{"formula": "Ge (110) with a ZnSnP2 (110) overlayer", "xc": "r²SCAN+rVV10", "W_sep [J/m^2]": 2.19, "shortest interatomic distance across the interface [Å]": 2.35, "interfacial dipole [eV]": -0.0108}